Computed values

magnesium selenate (MgSeO₄) (I4̄) was studied in HSE06 hybrid DFT (remark: doubtful: it includes the strain energy of another functional's geometry), where its total-energy difference E − E_Cmcm equals 23.51 meV/atom.